{"compound": "RbTl2Sn2", "space_group": "I4/mmm", "method": "r2SCAN+rVV10", "unit cell volume (10 atoms) [Å³]": 331.9}
{"compound": "Ge₂SSe", "space_group": "Pmn2₁, No. 31", "method": "rev-vdW-DF2", "volume of the conventional unit cell (8 atoms) [Å³]": 177.5}